Computed values

With r²SCAN+D3(BJ), we obtain for trigonal TaWSe$_{3}$Te (space group P3m1, no. 156) (+1.5% [0001]/[1$\bar{1}$00] shear strain) a mean distance to the nearest neighbour of 2.593 Å, a shortest distance from Ta to its first shell of neighbours of 2.561 Å and a longest distance from Ta to its first shell of neighbours of 2.768 Å.
With HSE06 hybrid DFT, we obtain for monoclinic potassium thallium indium chloride K$_{4}$TlInCl$_{6}$ (space group C2/m, no. 12) ((010)-plane biaxial strain: +1.5%, cell clamped out of plane) a mean distance to the nearest neighbour of 3.203 Å, a shortest distance from Cl to its first shell of neighbours of 3.189 Å and a longest distance from Cl to its first shell of neighbours of 3.270 Å.
With DFT (PBEsol), we obtain for the tetragonal Mn-Pd-Ga compound MnPdGa$_{2}$ (110) surface (space group P4/mmm, no. 123) (3.9 Å slab) a mean distance to the nearest neighbour of 2.591 Å, a distance between the film's outermost nuclei of 2.118 Å and a shortest distance between two atoms of 2.582 Å.
Calculations on the (110) surface of TaNb2Al (space group P4/mmm) (7.2 Å film) with r2SCAN meta-GGA yield a mean distance to the nearest neighbour of 2.782 Å, a distance between the film's outermost nuclei of 5.230 Å and a shortest distance between two atoms of 2.758 Å.